Computed values

[DFT-r2SCAN] Cu2In4SbAsTe4 (space group C222): unit cell volume (Z = 2) = 739.9 Å³, volume per atom = 30.83 Å³
[revPBE+D3(BJ)] S (space group P3221): unit cell volume = 64.19 Å³, number of atoms in the cell = 3
[DFT-r2SCAN] CdZn2S2Se (space group I-4m2): unit cell volume (12 atoms) = 269.7 Å³
[DFT (LDA)] fluorite-type CoSi2 (space group Fm-3m): unit cell volume (Z = 4) = 146.7 Å³
[DFT-PBEsol] SiSn (space group R-3m): unit cell volume (hexagonal axes) = 319.1 Å³, number of formula units Z = 6
[DFT-PBE] TiSi2O6 (space group C2): unit cell volume = 277.0 Å³, number of atoms in the cell = 18
[PBE+D3(BJ)] CuAlCl4 (space group P2/m): unit cell volume (6 atoms) = 124.1 Å³, volume per atom = 20.68 Å³
[DFT-r2SCAN] MgIn3 (space group P4/mmm): unit cell volume = 98.12 Å³, number of formula units Z = 1
[DFT-PBEsol] Sr2TiMnO6 (space group P4/mmm) (remark: not the ground state): unit cell volume (Z = 1) = 113.4 Å³
[r2SCANh] LiSrN (space group P42/mmc): unit cell volume (Z = 2) = 107.4 Å³
[DFT-PBE] Y6WO12 (space group R-3): unit cell volume (hexagonal axes) = 781.0 Å³, number of formula units Z = 3
[DFT-r2SCAN] La2RhIrGe2 (space group Pmc21): unit cell volume = 249.1 Å³, number of formula units Z = 2
[DFT-r2SCAN] Sr23Hf4OsO32 (space group Cmmm): unit cell volume (Z = 2) = 2041 Å³
[DFT-r2SCAN] hexagonal Mn3Ge (space group P63/mmc): unit cell volume (Z = 2) = 112.8 Å³, volume per atom = 14.10 Å³
[DFT-r2SCAN] Cu2ZrO3 (space group P-1): unit cell volume = 685.8 Å³, number of atoms in the cell = 60
[DFT-r2SCAN] Al2W5 (space group R-3m): unit cell volume (hexagonal axes, 21 atoms) = 327.1 Å³
[r2SCAN+rVV10] PbEuCl4 (space group P4/mmm): unit cell volume = 166.0 Å³, number of atoms in the cell = 6, volume per atom = 27.66 Å³
[GFN1-xTB (tight binding)] SnGeSi6 (space group R3m): unit cell volume (hexagonal axes) = 557.4 Å³, number of formula units Z = 3
[r2SCAN+rVV10] Mg3Sb2 (space group Fdd2): unit cell volume (40 atoms) = 1142 Å³
[r2SCAN+rVV10] HgBe4Se5 (space group Cmc21): unit cell volume = 759.6 Å³, number of atoms in the cell = 40
[EAM (force field)] NiAl2 (space group P-3m1) (remark: doubtful: it relaxed to a cell whose proportions differ from the given one's by over 8%): unit cell volume (3 atoms) = 44.54 Å³
[DFT-PBE] TiTaAl2 (space group I4/mmm): unit cell volume (Z = 2) = 131.5 Å³, volume per atom = 16.44 Å³
[SG4] Rb2PoBr6 (space group I4/m): unit cell volume (Z = 2) = 663.4 Å³
[DFT-PBEsol] AlSe (space group Fm-3m): unit cell volume = 157.6 Å³, number of formula units Z = 4